Crystal	Space group	Functional	Result
tetragonal BaZn2Ge2	P4/nmm, no. 129	r2SCAN meta-GGA	imaginary dielectric function ε2 (interband only) at 0.5 eV 37; imaginary dielectric function ε2 (interband only) at 0.75 eV 21; imaginary dielectric function ε2 (interband only) at 1 eV 12; imaginary dielectric function ε2 (interband only) at 1.25 eV 7.4; imaginary dielectric function ε2 (interband only) at 1.5 eV 7.8; imaginary dielectric function ε2 (interband only) at 2 eV 18
Sr3Au2Sn3	Cmcm	r2SCAN meta-GGA	imaginary dielectric function ε2 (interband only) at 3 eV 11; imaginary dielectric function ε2 (interband only) at 5 eV 5.4